DFT results

* O2 W1 (P63/mmc, no. 194): r²SCAN+D4 heat of formation -2.08 eV/atom; vs experimental value: O2 W1 (P21/c): formation enthalpy -1.94 eV/atom